Calculated properties

formula	symmetry	theory	result
Cs₂PdI₂Br₄	I4/mmm	r²SCAN	cell volume V 661.9 Å³; number of atoms in the cell 18
SnBiInTe₄	R3m	LDA	cell volume V (hexagonal axes) 654.9 Å³; number of formula units Z 3; volume per atom 31.18 Å³
Y₆Zn₂₃	Fm3̄m	r²SCAN	cell volume V 1985 Å³; number of formula units Z 4
Pd₃NiGe₄	Pm	r²SCAN	cell volume V 123.8 Å³; number of formula units Z 1